First-principles data

crystal  symmetry  system  functional  remark  result  experiment
orthorhombic Ca<sub>2</sub>Pd<sub>2</sub>Sn  Fdd2  -  r2SCAN meta-GGA  -  C<sub>11</sub> 90.9 GPa; C<sub>12</sub> 47.6 GPa; C<sub>13</sub> 44.3 GPa; C<sub>22</sub> 75.2 GPa; C<sub>23</sub> 50.6 GPa; C<sub>33</sub> 93.9 GPa  -
MnPt  P4/mmm  -  r2SCAN meta-GGA  -  σ<sub>abs</sub>/V for a small spherical nanoparticle in water at λ = 400–700 nm 8.5 μm²/μm³; σ<sub>abs</sub>/V for a small spherical nanoparticle in water at λ = 700–1350 nm 1.4 μm²/μm³  -
HgCdS2  Pna21  interstitial Cd, in the growth that favours it most  r2SCAN+rVV10 with HSE06 band edges  further charges may be stable  defect formation energy at the valence band maximum (q = +2) -0.45 eV; defect formation energy at the valence band maximum (q = +1) 0.84 eV; defect formation energy at the valence band maximum (q = 0) 2.16 eV  -
monoclinic C<sub>3</sub>H<sub>2</sub>F<sub>3</sub>N<sub>3</sub>S  P2<sub>1</sub>/c  -  r2SCAN+rVV10  -  energy offset between the first and second valence bands 0.00 eV  -
orthorhombic BaSi<sub>2</sub>  -  -  EV93  -  calculated largest gap near E<sub>F</sub> 1.043 eV; calculated E<sub>gap</sub> (HOMO-LUMO) 1.043 eV  band gap = 1.3 eV
hexagonal Sr<sub>3</sub>Al<sub>5</sub>  P6<sub>3</sub>/mmc  -  r2SCAN meta-GGA  -  ΔH<sub>f</sub> -0.29 eV atom⁻¹  -
trigonal EuIr<sub>2</sub>P<sub>2</sub>  P3<sub>2</sub>21  -  r2SCAN meta-GGA  -  net magnetization 0.00 μB/atom  -
Na2PtBr4  I4/mmm  -  r2SCAN + SOC  -  valence-band spin-splitting energy 0.00 meV; valence-band spin-splitting constant 0.00 eV Å; spin-orbit-induced spin splitting in the conduction band 0.00 meV; spin-splitting parameter α of the conduction band 0.00 eV Å  -
tetragonal Sr<sub>2</sub>Ag<sub>3</sub>AuGa<sub>4</sub>  P-4m2  -  r2SCAN meta-GGA  -  spectral width of the hyperbolic regime 0.00 eV; mean interband ε″ (800–2500 nm) 39  -
orthorhombic ZnNiSb<sub>2</sub>S<sub>5</sub>  Pbcm  -  r2SCAN+rVV10  -  mean atomic volume 20.2 Å³/atom  -
amorphous Ta58Hf24Nb18 oxide  -  -  r2SCAN+rVV10  a learned potential made the glass  density 7.222 g/cc; Young modulus 89.505 GPa; ⟨CN_cation⟩ 5.736; bond length (mean) 1.992 Å; formation energy -3.139 eV atom⁻¹  -
tetragonal ordered HgS<sub>0.5</sub>Te<sub>0.5</sub>  I-42d  -  DFT (PBEsol)  -  K<sub>0</sub> 50 GPa  -